Computed values

Q: What does r²SCAN give for Zr3Rh2PdZnIn2 in Amm2?
A: The conventional cell volume is 330.5 Å³ and the number of atoms in the cell is 18.

Task: estimate the r2SCAN+rVV10 result for AsTe5 in Cmmm.
Answer: conventional cell volume 362.2 Å³ and number of atoms in the cell 12

Task: estimate the MACE-MPA-0 (machine-learned potential) result for Ba8LaYC10 in P4 (remark: doubtful: it relaxed to a cell whose proportions differ from the given one's by over 8%).
Answer: conventional cell volume 493.2 Å³, number of formula units Z 1 and volume per atom 24.66 Å³

Q: What does r²SCAN give for KPb3 in R-3m?
A: The conventional cell volume (hexagonal axes, Z = 9) is 1217 Å³.